First-principles data

Formula, Symmetry, Functional, Result
silver dimolybdate (Ag2Mo2O7), P-1, DFT (r2SCAN), effective hole mass at 15 degrees from the direction perpendicular to the a–c plane 1.7 mₑ; mh at 17° to the (100) plane normal 4.6 mₑ; valence-band hole effective mass at an angle of 22° to c 16 mₑ
TlCu2HfBr8, P-1, r²SCAN+rVV10, mh at 6° to the (100) plane normal 2.6 mₑ; valence-band hole effective mass at an angle of 3° to c 4.8 mₑ; effective hole mass at 2 degrees from the direction perpendicular to the a–c plane 33 mₑ
plutonium oxyfluoride (PuOF), P4/nmm, DFT (r2SCAN), ab-plane hole mass 7.0 mₑ
Ca5Al2Ge2N8, Pbcn, DFT (r2SCAN), hole effective mass along b 0.52 mₑ; hole eff. mass (a direction) 1.4 mₑ